La6CuGa [#139] was studied in r²SCAN, where its E_above_hull equals 49 meV per atom, its cohesive energy Ec equals 3.97 eV per atom, its D(EF) equals 1.03 per eV per atom, its γ_band equals 19.44 mJ/(mol K²) and its mass per unit volume equals 6.34 g/cc.
YV5Co3 [#25] was studied in PET-OMat, harmonic, on a structure that the potential relaxed and DFT didn't, where its MLIP ratio of the top to the bottom of the first phonon gap (1 if gapless) equals 1, its ZPE (MLIP) equals 36.0 meV per atom and its S_vib (298 K, MLIP) equals 265.5 J/(mol K).
hexagonal Pd2Ge [P-62m] was studied in r²SCAN, where its vibrational entropy at 50 K equals 15.6 J/(mol K), its vibrational entropy at 100 K equals 44.1 J/(mol K), its vibrational entropy at 200 K equals 87.0 J/(mol K), its vibrational entropy at 298 K equals 114.9 J/(mol K), its vibrational entropy at 600 K equals 166.2 J/(mol K) and its vibrational entropy at 1000 K equals 204.0 J/(mol K).
Within r2SCAN+rVV10, CuGa2AsTe2 [#119] is found to have a vibrational entropy at 50 K of 31.2 J/(mol K), a vibrational entropy at 100 K of 84.6 J/(mol K), a vibrational entropy at 200 K of 167.4 J/(mol K), a vibrational entropy at 298 K of 223.2 J/(mol K), a vibrational entropy at 600 K of 324.6 J/(mol K) and a vibrational entropy at 1000 K of 400.8 J/(mol K).
Lu6Os6Ga16Si [#225] was studied in r2SCAN, harmonic, at constant volume, where its molar heat capacity at constant volume at 298 K (harmonic, r²SCAN) equals 687 J/(mol K).
Within PBEsol+DMFT, Ni3W [#221] is found to have a linear specific heat coefficient γ of 29.304 mJ/(mol K²).
Zn2AlCr3Se8 [#166] was studied in r²SCAN, where its CV,m at 50 K equals 85 J/(mol K), its CV,m at 100 K equals 207 J/(mol K), its CV,m at 200 K equals 300 J/(mol K), its CV,m at 298 K equals 325 J/(mol K), its CV,m at 600 K equals 343 J/(mol K) and its CV,m at 1000 K equals 347 J/(mol K).
Co2ZrSi2 [I4/mmm] was studied in PBEsol+DMFT, where its linear specific heat coefficient γ equals 7.695 mJ/(mol K²).
MgBe3Se4 [#215] was studied in GGA-PBEsol, where its orientationally averaged electronic relative permittivity εr,∞ equals 5.812, its mean coefficient of linear thermal expansion at T = 300 K equals 6.913 ppm/°C, its Grüneisen parameter at 300 K equals 0.794, its molar heat capacity at constant pressure and 300 K equals 168.16 J/(mol K), its 298.15 K entropy equals 199.76 J/(mol K) and its polarization-averaged long-wavelength refractive index equals 2.411.
amorphous Hf75Lu25 oxide was studied in r2SCAN+rVV10 (remark: a learned potential made the glass), where its vibrational entropy at 300 K equals 2.57 k_B per atom and its zero point energy EZP equals 64.9 meV per atom.
Within r²SCAN, HfCr3Pt12 [#123] is found to have an E_above_hull of 4 meV per atom, a cohesive energy Ec of 5.85 eV per atom, a D(EF) of 1.16 per eV per atom, a γ_band of 43.7 mJ/(mol K²), a mass per unit volume of 18.33 g/cc and a formation energy E_f calculated with spin–orbit coupling (SOC) of -0.516 eV per atom.
Ba3Zn2P4 [#12] was studied in r2SCAN+rVV10, where its vibrational entropy at 50 K equals 40.5 J/(mol K), its vibrational entropy at 100 K equals 119.7 J/(mol K), its vibrational entropy at 200 K equals 242.1 J/(mol K), its vibrational entropy at 298 K equals 324.0 J/(mol K), its vibrational entropy at 600 K equals 475.2 J/(mol K) and its vibrational entropy at 1000 K equals 589.5 J/(mol K).
Within r²SCAN, LaThVN4 [#63] is found to have an E_above_hull of 16 meV per atom, a cohesive energy Ec of 6.37 eV per atom, a D(EF) of 0.08 per eV per atom, a γ_band of 1.40 mJ/(mol K²), a mass per unit volume of 8.38 g/cc and a formation energy E_f calculated with spin–orbit coupling (SOC) of -1.554 eV per atom.
AgPt3 [#47] was studied in GGA-PBEsol, where its lowest Γ-point phonon frequency excluding acoustic modes (imaginary reported as negative) equals 78.89 cm-1, its mean coefficient of linear thermal expansion at T = 300 K equals 9.514 ppm/°C, its Grüneisen parameter at 300 K equals 2.491, its molar heat capacity at constant pressure and 300 K equals 102.00 J/(mol K) and its 298.15 K entropy equals 161.12 J/(mol K).
La2YSnN [#123] was studied in r2SCAN+rVV10, where its E_above_hull equals 98 meV per atom, its cohesive energy Ec equals 5.39 eV per atom, its D(EF) equals 0.67 per eV per atom, its γ_band equals 7.95 mJ/(mol K²), its mass per unit volume equals 6.64 g/cc and its formation energy E_f calculated with spin–orbit coupling (SOC) equals -1.173 eV per atom.
Within r²SCAN, LaCrB4 [#55] is found to have an E_above_hull of 39 meV per atom, a cohesive energy Ec of 5.86 eV per atom, a D(EF) of 0.05 per eV per atom, a γ_band of 0.72 mJ/(mol K²) and a mass per unit volume of 5.89 g/cc.
Within r²SCAN, Nb4CAs2 [#55] is found to have an E_above_hull of 59 meV per atom, a cohesive energy Ec of 6.24 eV per atom, a D(EF) of 0.42 per eV per atom, a γ_band of 6.93 mJ/(mol K²) and a mass per unit volume of 7.90 g/cc.
Within r²SCAN, Mg2In [#71] is found to have an E_above_hull of 21 meV per atom, a cohesive energy Ec of 2.05 eV per atom, a D(EF) of 0.32 per eV per atom, a γ_band of 2.25 mJ/(mol K²) and a mass per unit volume of 4.01 g/cc.
PtGe2 (platinum digermanide) [#58] was studied in r2SCAN, harmonic, at constant volume, where its molar heat capacity at constant volume at 298 K (harmonic, r²SCAN) equals 71.1 J/(mol K).
Within r²SCAN, PtGe4 [#125] is found to have an E_above_hull of 223 meV per atom, a cohesive energy Ec of 4.22 eV per atom, a D(EF) of 0.37 per eV per atom, a γ_band of 4.35 mJ/(mol K²), a mass per unit volume of 9.01 g/cc and a formation energy E_f calculated with spin–orbit coupling (SOC) of 0.022 eV per atom.
Within r²SCAN, La2Ag2O2SeS [#99] is found to have a vibrational entropy at 50 K of 43.2 J/(mol K), a vibrational entropy at 100 K of 110.4 J/(mol K), a vibrational entropy at 200 K of 212.0 J/(mol K), a vibrational entropy at 298 K of 282.4 J/(mol K), a vibrational entropy at 600 K of 415.2 J/(mol K) and a vibrational entropy at 1000 K of 516.0 J/(mol K).
amorphous Ti-Al-O (cation ratio Ti:Al = 61:39) was studied in r2SCAN+rVV10 (remark: a learned potential made the glass), where its vibrational entropy at 300 K equals 1.84 k_B per atom and its zero point energy EZP equals 80.8 meV per atom.
Y3W2N6 [I4/mmm] was studied in r²SCAN, where its E_above_hull equals 103 meV per atom, its cohesive energy Ec equals 6.45 eV per atom, its D(EF) equals 0.21 per eV per atom, its γ_band equals 5.6 mJ/(mol K²), its mass per unit volume equals 8.27 g/cc and its formation energy E_f calculated with spin–orbit coupling (SOC) equals -1.259 eV per atom.
Na4PbGe2S6 [#5] was studied in r²SCAN, where its CV,m at 50 K equals 99 J/(mol K), its CV,m at 100 K equals 202 J/(mol K), its CV,m at 200 K equals 277 J/(mol K), its CV,m at 298 K equals 300 J/(mol K), its CV,m at 600 K equals 318 J/(mol K) and its CV,m at 1000 K equals 322 J/(mol K).
Within r²SCAN, Zr3Zn3N [#227] is found to have a heat capacity at constant pressure (T = 300 K) of 164.5 J/(mol K), a gravimetric heat capacity (T = 300 K) of 0.340 kJ/(kg K) and an electronic heat capacity of 2.8 J/(mol K).
Sr2FeAl3O8 [#4] was studied in r2SCAN+U, where its vibrational entropy at 50 K equals 20 J/(mol K), its vibrational entropy at 100 K equals 71 J/(mol K), its vibrational entropy at 200 K equals 178 J/(mol K), its vibrational entropy at 298 K equals 267 J/(mol K), its vibrational entropy at 600 K equals 468 J/(mol K) and its vibrational entropy at 1000 K equals 636 J/(mol K).
TaNiSi [#189] was studied in PBEsol+DMFT, where its linear specific heat coefficient γ equals 5.142 mJ/(mol K²).
Within r²SCAN, La2Au3Zn4Ge [#115] is found to have an E_above_hull of 50 meV per atom, a cohesive energy Ec of 3.38 eV per atom, a D(EF) of 0.64 per eV per atom, a γ_band of 15.1 mJ/(mol K²), a mass per unit volume of 9.76 g/cc and a formation energy E_f calculated with spin–orbit coupling (SOC) of -0.606 eV per atom.
In experiments on Fe4N (Pm-3m), the standard entropy is 37 cal/(mol K) (298 K). γ′-tetrairon mononitride (Fe4N) [#221] was studied in r²SCAN, where its vibrational entropy at 50 K equals 10.5 J/(mol K), its vibrational entropy at 100 K equals 38.5 J/(mol K), its vibrational entropy at 200 K equals 90.0 J/(mol K), its vibrational entropy at 298 K equals 129.0 J/(mol K), its vibrational entropy at 600 K equals 207.5 J/(mol K) and its vibrational entropy at 1000 K equals 269.0 J/(mol K).
BaTiGe2O7 [#5] was studied in r²SCAN, where its CV,m at 50 K equals 33 J/(mol K), its CV,m at 100 K equals 88 J/(mol K), its CV,m at 200 K equals 164 J/(mol K), its CV,m at 298 K equals 206 J/(mol K), its CV,m at 600 K equals 252 J/(mol K) and its CV,m at 1000 K equals 265 J/(mol K).
Na5Nd4Si4O16F [#82] was studied in r²SCAN, where its CV,m at 50 K equals 108 J/(mol K), its CV,m at 100 K equals 276 J/(mol K), its CV,m at 200 K equals 462 J/(mol K), its CV,m at 298 K equals 561 J/(mol K), its CV,m at 600 K equals 681 J/(mol K) and its CV,m at 1000 K equals 720 J/(mol K).
ErNi4As2 [#136] was studied in r²SCAN, where its E_above_hull equals 0.0 meV per atom, its D(EF) equals 0.68 per eV per atom, its γ_band equals 11.27 mJ/(mol K²) and its mass per unit volume equals 9.57 g/cc.